Simulation summary

We ran DFT-r2SCAN on Li2MgIr (space group Fm-3m) and found that its net moment is 0.00 μB/formula unit. We ran rev-vdW-DF2 on WVSSe2Te (space group P3m1) (remark: another spin order may be lower) and found that its net moment is 0.78 μB/formula unit. When Rb3Bi3NpS8 (space group No. 166) is calculated with r²SCAN+rVV10, the net moment is 0.00 μB/formula unit. We ran rVV10 on Mn5Si3O12 (space group Ia-3d) and found that its net moment is 3.0 μB/formula unit. We ran DFT-PBEsol on Sr2Co3Sb4 (space group No. 115) (remark: doubtful; another spin order may be lower) and found that its net moment is 1.87 μB/formula unit. We ran rev-vdW-DF2 on MgIn2Te4 (space group No. 121) and found that its net moment is 0.00 μB/formula unit. When Rb2NiZn6 (space group No. 150) is calculated with DFT-PBEsol, the net moment is 0.00 μB/formula unit. When wurtzite-stannite Cu2MgSiS4 is calculated with DFT-HSE06, the net moment is 0.00 μB/formula unit. We ran r²SCAN+rVV10 on InF (space group No. 63) and found that its net moment is 0.00 μB/formula unit. We ran DFT-PBE on LiCNi3 (space group No. 221) and found that its net moment is 0.64 μB/formula unit. When Be5O2N2 (space group P63/mmc) is calculated with DFT-PBE, the net moment is 0.00 μB/formula unit. When Nd5SnTe5 (space group No. 12) is calculated with r²SCAN+rVV10 (remark: 4f moments left out), the net moment is 0.00 μB/formula unit. We ran SCAN on Hf5TiCr2N8 (space group No. 139) (remark: another spin order may be lower) and found that its net moment is 2.48 μB/formula unit. We ran r²SCAN+rVV10 on Li3Ni2Mn3O8 (space group No. 148) and found that its net moment is 4.0 μB/formula unit. We ran r²SCAN+rVV10 on SrInPuBr6 (space group No. 163) and found that its net moment is 5.00 μB/formula unit. When BaBeSi (space group No. 129) is calculated with rev-vdW-DF2, the net moment is 0.00 μB/formula unit. When TiS2 (space group No. 186) is calculated with r²SCAN+D4, the net moment is 0.00 μB/formula unit. We ran DFT-r2SCAN on BaSb2O4 (space group P21/m) and found that its net moment is 0.00 μB/formula unit. When RaGeO3 (space group No. 166) is calculated with DFT-r2SCAN, the net moment is 0.00 μB/formula unit. When MgCrSi (space group No. 5) is calculated with DFT-PBE (remark: another spin order may be lower), the net moment is 0.57 μB/formula unit. When In3FeIr4O14 (space group No. 166) is calculated with DFT-HSE06 (remark: doubtful; another spin order may be lower), the net moment is 1.00 μB/formula unit. We ran DFT-PBE on LuSeCl (space group No. 14) and found that its net moment is 0.00 μB/formula unit. When CuPd5Se8 (space group No. 216) is calculated with DFT-r2SCAN, the net moment is 0.00 μB/formula unit. When ScZrNb2N4 (space group No. 166) is calculated with DFT-PBEsol, the net moment is 0.00 μB/formula unit. We ran r²SCAN+rVV10 on Rb3Fe3Cl13 (space group No. 3) (remark: the magnetic order is undecided) and found that its net moment is 4.00 μB/formula unit. We ran optB86b-vdW on MgPtI6 (space group No. 149) and found that its net moment is 0.00 μB/formula unit. When CaMn2F8 (space group No. 97) is calculated with DFT-r2SCAN, the net moment is 0.00 μB/formula unit. When Na2ThCl6 (space group No. 136) is calculated with r²SCAN+rVV10, the net moment is 0.00 μB/formula unit. We ran DFT-r2SCAN on Cs2MgSiO4 (space group No. 82) and found that its net moment is 0.00 μB/formula unit. We ran DFT-r2SCAN on Fe3Ga2Al (space group Imma) and found that its net moment is 0.00 μB/formula unit. When RhTi3S6 (space group No. 148) is calculated with DFT-r2SCAN, the net moment is 0.00 μB/formula unit. We ran rev-vdW-DF2 on ScSeBr (space group No. 59) and found that its net moment is 0.00 μB/formula unit.